Computed values

Cu4SrGe3 (No. 123), same cell size and shape as SrAg4Ge3
functional: r2SCAN
electronic density of states near the Fermi level (within about 0.2 eV): 0.448 states/eV per atom